formula	space group	method	result
Ti3Te3S	P21/m	r²SCAN	field gradient Vzz (S) 0.74 ×10²¹ V/m²; field gradient's asymmetry (S) 0.70; quadrupole coupling size (S) 1.24 MHz; highest NQR line (S) 0.671 MHz
HfSnCl6	P-31c, #163	r2SCAN+rVV10	field gradient Vzz (Cl) -6.59 ×10²¹ V/m²; field gradient's asymmetry (Cl) 0.54; quadrupole coupling size (Cl) 13.0 MHz; highest NQR line (Cl) 6.82 MHz
Y4TiIr5	P4/mmm, #123	r²SCAN	field gradient Vzz (Ti) 0.65 ×10²¹ V/m²; field gradient's asymmetry (Ti) 0.00; quadrupole coupling size (Ti) 3.86 MHz; highest NQR line (Ti) 0.827 MHz
MoPdPt6	P4/mmm	r²SCAN	field gradient Vzz (Mo) 1.27 ×10²¹ V/m²; field gradient's asymmetry (Mo) 0.00; quadrupole coupling size (Mo) 0.673 MHz; highest NQR line (Mo) 0.202 MHz; field gradient's asymmetry (Pd) 0.00
C10H4O2S2	P21/c	r2SCAN+rVV10	field gradient Vzz (O) -17.2 ×10²¹ V/m²; field gradient's asymmetry (O) 0.15; quadrupole coupling size (O) 10.7 MHz; highest NQR line (O) 3.18 MHz; field gradient Vzz (S) 15.0 ×10²¹ V/m²; field gradient's asymmetry (S) 0.23
Zr3NiCu2	Cmmm, #65	r²SCAN	field gradient Vzz (Ni) -1.78 ×10²¹ V/m²; field gradient's asymmetry (Ni) 0.43; quadrupole coupling size (Ni) 6.97 MHz; highest NQR line (Ni) 3.59 MHz; field gradient Vzz (Cu) -0.27 ×10²¹ V/m²; field gradient's asymmetry (Cu) 0.20
antiperovskite Tm3InN	-	r²SCAN	field gradient Vzz (In) 0.00 ×10²¹ V/m²; field gradient Vzz (N) 0.00 ×10²¹ V/m²
Sc2FeAl4Si2	I4/mmm	r²SCAN	field gradient Vzz (Sc) -0.59 ×10²¹ V/m²; field gradient's asymmetry (Sc) 0.02; quadrupole coupling size (Sc) 3.15 MHz; highest NQR line (Sc) 0.676 MHz; field gradient Vzz (Fe) 4.16 ×10²¹ V/m²; field gradient's asymmetry (Fe) 0.04
Ta3Ir	Pm-3n, #223	r²SCAN	field gradient Vzz (Ta) 14.0 ×10²¹ V/m²; field gradient's asymmetry (Ta) 0.00; quadrupole coupling size (Ta) 1072 MHz; highest NQR line (Ta) 230 MHz; field gradient Vzz (Ir) 0.00 ×10²¹ V/m²
Mg3Rh4Sn	R-3m, #166	r²SCAN	field gradient Vzz (Sn) -1.17 ×10²¹ V/m²; field gradient's asymmetry (Sn) 0.00
CaRuVO6	P-31c	r²SCAN	field gradient Vzz (O) 3.97 ×10²¹ V/m²; field gradient's asymmetry (O) 0.31; quadrupole coupling size (O) 2.46 MHz; highest NQR line (O) 0.723 MHz
La6Rh2Sn	C2/m	r²SCAN	field gradient Vzz (Rh) 17.4 ×10²¹ V/m²; field gradient's asymmetry (Rh) 0.35; field gradient Vzz (Sn) -4.22 ×10²¹ V/m²; field gradient's asymmetry (Sn) 0.49
Sr3Pb3SnS8	R-3m, #166	r2SCAN+rVV10	field gradient Vzz (Sr) 3.80 ×10²¹ V/m²; field gradient's asymmetry (Sr) 0.48; quadrupole coupling size (Sr) 28.0 MHz; highest NQR line (Sr) 4.58 MHz; field gradient Vzz (Pb) -5.39 ×10²¹ V/m²; field gradient's asymmetry (Pb) 0.94
CsKO	R3m, #160	r2SCAN+rVV10	field gradient Vzz (Cs) -1.00 ×10²¹ V/m²; field gradient's asymmetry (Cs) 0.00; quadrupole coupling size (Cs) 0.083 MHz; highest NQR line (Cs) 0.018 MHz; field gradient Vzz (K) 5.16 ×10²¹ V/m²; field gradient's asymmetry (K) 0.00
BaPrMn2O5	P4/mmm, #123	r2SCAN+U	field gradient Vzz (Ba) 8.67 ×10²¹ V/m²; field gradient's asymmetry (Ba) 0.00; quadrupole coupling size (Ba) 49.5 MHz; highest NQR line (Ba) 24.7 MHz; field gradient Vzz (Mn) -0.03 ×10²¹ V/m²
Mg2CdSeS2	Cmc21	r2SCAN+rVV10	field gradient Vzz (Mg) 0.36 ×10²¹ V/m²; field gradient's asymmetry (Mg) 0.12; quadrupole coupling size (Mg) 1.72 MHz; highest NQR line (Mg) 0.514 MHz; field gradient Vzz (Cd) 1.78 ×10²¹ V/m²; field gradient's asymmetry (Cd) 0.88
V3NiAu	I4mm, #107	r²SCAN	field gradient Vzz (Ni) -3.09 ×10²¹ V/m²; field gradient's asymmetry (Ni) 0.12; quadrupole coupling size (Ni) 12.1 MHz; highest NQR line (Ni) 6.07 MHz
Ti5Ta4Nb2	P-1	r²SCAN	field gradient Vzz (Nb) 1.89 ×10²¹ V/m²; field gradient's asymmetry (Nb) 0.99; quadrupole coupling size (Nb) 14.6 MHz; highest NQR line (Nb) 2.23 MHz
Mn2TeSe2	Immm	r²SCAN	field gradient Vzz (Mn) 1.22 ×10²¹ V/m²; field gradient's asymmetry (Mn) 0.89; quadrupole coupling size (Mn) 9.71 MHz; highest NQR line (Mn) 2.62 MHz; field gradient Vzz (Te) -30.7 ×10²¹ V/m²; field gradient's asymmetry (Te) 0.15
VRu5Ga4	P4/mmm, #123	r²SCAN	field gradient Vzz (V) 1.87 ×10²¹ V/m²; field gradient's asymmetry (V) 0.00; quadrupole coupling size (V) 2.35 MHz; highest NQR line (V) 0.505 MHz
PtIn6Ge2	P-62m, #189	r²SCAN	field gradient Vzz (Ge) 2.65 ×10²¹ V/m²; field gradient's asymmetry (Ge) 0.00; quadrupole coupling size (Ge) 12.5 MHz; highest NQR line (Ge) 2.09 MHz
SnTa3S8	P63mc, #186	r²SCAN	field gradient Vzz (Sn) -3.04 ×10²¹ V/m²; field gradient's asymmetry (Sn) 0.00; field gradient Vzz (Ta) 12.4 ×10²¹ V/m²; field gradient's asymmetry (Ta) 0.60; quadrupole coupling size (Ta) 952 MHz; highest NQR line (Ta) 196 MHz
Cu3Zn2	Fdd2, #43	r²SCAN	field gradient Vzz (Zn) 1.30 ×10²¹ V/m²; field gradient's asymmetry (Zn) 0.92; quadrupole coupling size (Zn) 3.85 MHz; highest NQR line (Zn) 1.03 MHz
YW2Si2C	P4/mmm, #123	r²SCAN	field gradient Vzz (Y) -7.23 ×10²¹ V/m²; field gradient's asymmetry (Y) 0.00; field gradient Vzz (W) 44.6 ×10²¹ V/m²; field gradient's asymmetry (W) 0.60; field gradient Vzz (Si) 0.21 ×10²¹ V/m²; field gradient's asymmetry (Si) 0.00
NaCuHf2Se5	Cmcm, #63	r²SCAN	field gradient Vzz (Na) 0.186 ×10²¹ V/m²; field gradient's asymmetry (Na) 0.19; quadrupole coupling size (Na) 0.468 MHz; highest NQR line (Na) 0.235 MHz; field gradient Vzz (Cu) -0.85 ×10²¹ V/m²; field gradient's asymmetry (Cu) 0.02
Y2CoRhZn	Imm2, #44	r²SCAN	field gradient Vzz (Y) -5.58 ×10²¹ V/m²; field gradient's asymmetry (Y) 0.77; field gradient Vzz (Co) 3.26 ×10²¹ V/m²; field gradient's asymmetry (Co) 0.20; quadrupole coupling size (Co) 33.1 MHz; highest NQR line (Co) 7.06 MHz
RbVO2(SO4)	P212121	r²SCAN	field gradient Vzz (Rb) 1.61 ×10²¹ V/m²; field gradient's asymmetry (Rb) 0.91; quadrupole coupling size (Rb) 5.20 MHz; highest NQR line (Rb) 2.94 MHz; field gradient Vzz (V) 3.89 ×10²¹ V/m²; field gradient's asymmetry (V) 0.60
monoclinic Sm2SiO4Te	-	r²SCAN	field gradient Vzz (Si) -1.59 ×10²¹ V/m²; field gradient's asymmetry (Si) 0.61; field gradient Vzz (Te) 6.38 ×10²¹ V/m²; field gradient's asymmetry (Te) 0.71
YIr6Ge4	P-6m2	r²SCAN	field gradient Vzz (Y) -4.51 ×10²¹ V/m²; field gradient's asymmetry (Y) 0.00
Sc4Au3Ga	R-3m, #166	r²SCAN	field gradient Vzz (Ga) -1.60 ×10²¹ V/m²; field gradient's asymmetry (Ga) 0.00; quadrupole coupling size (Ga) 6.62 MHz; highest NQR line (Ga) 3.31 MHz
Hf3Zn4Al2	C2/m	r²SCAN	field gradient Vzz (Al) 1.99 ×10²¹ V/m²; field gradient's asymmetry (Al) 0.12; quadrupole coupling size (Al) 7.06 MHz; highest NQR line (Al) 2.11 MHz
BiSc4Te2Se	P2/m, #10	r²SCAN	field gradient Vzz (Bi) -0.71 ×10²¹ V/m²; field gradient's asymmetry (Bi) 0.33; quadrupole coupling size (Bi) 7.29 MHz; highest NQR line (Bi) 1.20 MHz; field gradient Vzz (Se) -1.78 ×10²¹ V/m²; field gradient's asymmetry (Se) 0.87